{"formula": "BaIn2Te2Se2", "sg": "Cccm", "xc": "r2SCAN+rVV10", "pressure dependence ∂ν_i/∂P of the highest-frequency vibration [cm-1/GPa]": 5.1, "−∂ln ν/∂ln V for the topmost phonon mode": 0.60, "minimum of −∂ln ω_i/∂ln V over modes with ω_i ≥ 50 cm-1": -0.5, "bulk modulus [GPa]": 27}
{"formula": "Ag1 Ba3 O6 Sb1", "sg": "R3̄c, #167", "xc": "r²SCAN", "pressure dependence ∂ν_i/∂P of the highest-frequency vibration [cm-1/GPa]": 5.6, "−∂ln ν/∂ln V for the topmost phonon mode": 0.88, "minimum of −∂ln ω_i/∂ln V over modes with ω_i ≥ 50 cm-1": 0.56, "bulk modulus [GPa]": 95}
{"formula": "LiYP4O12", "sg": "C2/c", "xc": "r²SCAN", "pressure dependence ∂ν_i/∂P of the highest-frequency vibration [cm-1/GPa]": 4.0, "−∂ln ν/∂ln V for the topmost phonon mode": 0.18, "minimum of −∂ln ω_i/∂ln V over modes with ω_i ≥ 50 cm-1": -0.1, "bulk modulus [GPa]": 59}
{"formula": "Zn2Si2SbAs3", "sg": "C2", "xc": "r²SCAN", "pressure dependence ∂ν_i/∂P of the highest-frequency vibration [cm-1/GPa]": 6.5, "−∂ln ν/∂ln V for the topmost phonon mode": 1.20, "minimum of −∂ln ω_i/∂ln V over modes with ω_i ≥ 50 cm-1": -1.1, "bulk modulus [GPa]": 71}
{"formula": "Y3HfN4", "sg": "Cmmm", "xc": "r²SCAN", "pressure dependence ∂ν_i/∂P of the highest-frequency vibration [cm-1/GPa]": 3.7, "−∂ln ν/∂ln V for the topmost phonon mode": 1.20, "minimum of −∂ln ω_i/∂ln V over modes with ω_i ≥ 50 cm-1": 1.2, "bulk modulus [GPa]": 196}
{"formula": "CuZn2AlTe4", "sg": "I-42m", "xc": "r2SCAN+rVV10", "pressure dependence ∂ν_i/∂P of the highest-frequency vibration [cm-1/GPa]": 7.2, "−∂ln ν/∂ln V for the topmost phonon mode": 1.29, "minimum of −∂ln ω_i/∂ln V over modes with ω_i ≥ 50 cm-1": -1.4, "bulk modulus [GPa]": 55}
{"formula": "SiAsSe", "sg": "Pnna", "xc": "r2SCAN+rVV10", "pressure dependence ∂ν_i/∂P of the highest-frequency vibration [cm-1/GPa]": 4.4, "−∂ln ν/∂ln V for the topmost phonon mode": 0.21, "minimum of −∂ln ω_i/∂ln V over modes with ω_i ≥ 50 cm-1": -0.1, "bulk modulus [GPa]": 23}
{"formula": "Sb1 Se2", "sg": "C2/m, #12", "xc": "r2SCAN+rVV10", "pressure dependence ∂ν_i/∂P of the highest-frequency vibration [cm-1/GPa]": 0.7, "−∂ln ν/∂ln V for the topmost phonon mode": 0.06, "minimum of −∂ln ω_i/∂ln V over modes with ω_i ≥ 50 cm-1": -0.2, "bulk modulus [GPa]": 23}